Within DFT-r2SCAN, Ru2HfSi (Fm-3m) (temperature: 300) is found to have a c-axis lattice thermal conductivity at 300 K from the Boltzmann transport equation with r2SCAN of 16.18 W/(m K).
Within r2SCAN+rVV10, Al₂SrTe₄ (I422) (temperature: 300) is found to have a c-axis lattice thermal conductivity at 300 K from the Boltzmann transport equation with r2SCAN of 2.95 W/(m K).
ScSbO4 (I41md) (temperature: 300) was studied in DFT-r2SCAN, where its c-axis lattice thermal conductivity at 300 K from the Boltzmann transport equation with r2SCAN equals 22.06 W/(m K) and its r2SCAN lattice thermal conductivity to linear CTE ratio κ_L/α at 300 K equals 5.21 MW/m.
In₂HgSe₄ (P4̄2m) (temperature: 300) was studied in r2SCAN+rVV10, where its c-axis lattice thermal conductivity at 300 K from the Boltzmann transport equation with r2SCAN equals 1.48 W/(m K).
RhTiSbO6 (P42nm) (temperature: 300) was studied in DFT-r2SCAN, where its c-axis lattice thermal conductivity at 300 K from the Boltzmann transport equation with r2SCAN equals 21.48 W/(m K).
BeLaB₃O₇ (Pc) (temperature: 300) was studied in DFT-r2SCAN, where its c-axis lattice thermal conductivity at 300 K from the Boltzmann transport equation with r2SCAN equals 9.88 W/(m K) and its r2SCAN lattice thermal conductivity to linear CTE ratio κ_L/α at 300 K equals 1.35 MW/m.
Within DFT-r2SCAN, stannite Cu2ZnSiTe4 (I-42m) (temperature: 300) is found to have a c-axis lattice thermal conductivity at 300 K from the Boltzmann transport equation with r2SCAN of 7.22 W/(m K).
BC₂P (I4̄2d) (temperature: 300, grain: 20) was studied in DFT-r2SCAN, where its c-axis lattice thermal conductivity at 300 K from the Boltzmann transport equation with r2SCAN equals 408.42 W/(m K).
Within r2SCAN+rVV10, InAuZn₂Te₄ (Pc) (temperature: 300) is found to have a c-axis lattice thermal conductivity at 300 K from the Boltzmann transport equation with r2SCAN of 0.83 W/(m K).
Tl2SrSe2 (R-3m) (temperature: 300) was studied in r2SCAN+rVV10, where its c-axis lattice thermal conductivity at 300 K from the Boltzmann transport equation with r2SCAN equals 0.98 W/(m K).
Within r2SCAN+rVV10, MgBeTe2 (I-42d) (temperature: 300) is found to have a c-axis lattice thermal conductivity at 300 K from the Boltzmann transport equation with r2SCAN of 14.18 W/(m K).
WZn₃N₄ (P4̄3m) (temperature: 300) was studied in DFT-r2SCAN, where its c-axis lattice thermal conductivity at 300 K from the Boltzmann transport equation with r2SCAN equals 41.97 W/(m K).
Within DFT-r2SCAN, PdSr₂O₃ (C2/c) (temperature: 300, grain: 20) is found to have a c-axis lattice thermal conductivity at 300 K from the Boltzmann transport equation with r2SCAN of 2.29 W/(m K).
Within DFT-r2SCAN, Al2WO6 (P42/mnm) (temperature: 300, grain: 20) is found to have a c-axis lattice thermal conductivity at 300 K from the Boltzmann transport equation with r2SCAN of 12.93 W/(m K).
Within r2SCAN+rVV10, KCsSb (Pnma) (temperature: 300) is found to have a c-axis lattice thermal conductivity at 300 K from the Boltzmann transport equation with r2SCAN of 0.43 W/(m K).
Within DFT-r2SCAN, La₄BaSi₃O₁₃ (P6₃) (temperature: 300) is found to have a c-axis lattice thermal conductivity at 300 K from the Boltzmann transport equation with r2SCAN of 1.29 W/(m K).
YSb3Se6 (P21/m) (temperature: 300) was studied in r2SCAN+rVV10, where its c-axis lattice thermal conductivity at 300 K from the Boltzmann transport equation with r2SCAN equals 0.65 W/(m K).
Al₂NaGeAs (P3m1) (temperature: 300) was studied in r2SCAN+rVV10, where its c-axis lattice thermal conductivity at 300 K from the Boltzmann transport equation with r2SCAN equals 1.48 W/(m K).
SnMg₃Cs₂P₄ (Ibam) (temperature: 300) was studied in DFT-r2SCAN, where its c-axis lattice thermal conductivity at 300 K from the Boltzmann transport equation with r2SCAN equals 0.84 W/(m K).